Simulation summary

At the r²SCAN level, the (102) surface of BaMgBiH (P4/nmm) shows a surface formation energy of 0.4 J/m².